| Formula | Space group | Case | Method | Remark | Result | measured |
|---|---|---|---|---|---|---|
| TiPd2Bi | P4/mmm | - | r²SCAN | - | computed band gap 0.00 eV | - |
| Eu2In3Al | P3m1 | (0001) surface | RPBE | - | RPBE ΔE_ads(*N) -0.31 eV | - |
| Cu2SO4 | C2/c | - | r²SCAN | - | shear modulus 11.4 GPa; elastic modulus 30.5 GPa; Poisson's ratio σ 0.34; density 4.08 g cm⁻³; hydrostatic bulk modulus 26.9 GPa; universal anisotropy factor AU 1.9 | Cu2SO4 (Fddd): density 3.605 g/cm³ |
| AlSnSbO6 | P-31c | Si at the Al position (SiAl), growth conditions giving the lowest defect formation energy | r2SCAN with HSE06 band edges | further charges may be stable | formation energy for EF in the middle of the band gap -0.20 eV | - |
| La2Rh3IrSn4 | P-4m2 | - | r²SCAN | - | shear modulus 34.3 GPa; elastic modulus 94.2 GPa; Poisson's ratio σ 0.37; density 9.54 g cm⁻³; hydrostatic bulk modulus 123 GPa; universal anisotropy factor AU 0.14 | - |
| SmAuSn | P63mc | - | r2SCAN + SOC | The undoped crystal's own electrons and holes change the coefficient by 10 μV/K or more up to 10²⁰ per cm³ at 300 K, up to 10²⁰ at 600 K and up to 10²⁰ at 900 K, and the second set's often at heavier doping and lower temperature too. Those values, of which some even have their sign reversed, hang on the overlap, and on giving electrons and holes the same relaxation time. r2SCAN can close a real gap. In the DFT code and without spin-orbit coupling, HSE06 gives these bands no gap | a-axis Seebeck coefficient αa (undoped, T = 300 K) -12 uV/K; a-axis Seebeck coefficient αa (undoped, T = 600 K) -8 uV/K; a-axis Seebeck coefficient αa (undoped, T = 900 K) -4 uV/K; c-axis Seebeck coefficient αc (undoped, T = 300 K) -67 uV/K; c-axis Seebeck coefficient αc (undoped, T = 600 K) -81 uV/K; c-axis Seebeck coefficient αc (undoped, T = 900 K) -82 uV/K | - |
| LaCdPS | R-3m | - | HSE06 | - | computed direct band gap 1.569 eV | - |
| wolframite-type scandium tantalate | - | H interstitial (H_i), growth conditions giving the lowest defect formation energy | r2SCAN with HSE06 band edges | further charges may be stable | formation energy for EF in the middle of the band gap 0.54 eV | - |